{"formula": "In3Ru", "sg": "No. 136", "case": "+2% biaxial strain parallel to (110)", "xc": "r²SCAN", "perpendicular strain ε_⊥ along the (110) normal [%]": -1.278}
{"formula": "RuSn2", "sg": "I4/mcm", "case": "+2% biaxial strain in the (110) plane", "xc": "r²SCAN", "perpendicular strain ε_⊥ along the (110) normal [%]": -1.494}